Computed values

At the r²SCAN+rVV10 level, monoclinic TiNbS4 (P2/m, No. 10) shows a first-neighbor distance r(Ti–S) of 2.43 Å and a first-neighbor distance r(Nb–S) of 2.46 Å.

At the DFT-r2SCAN level, monoclinic Fe6Zn2Al (C2/m, No. 12) shows a nearest-neighbour spacing d(Fe–Fe) of 2.42 Å, a first-neighbor distance r(Fe–Zn) of 2.53 Å and a first-neighbor distance r(Fe–Al) of 2.54 Å.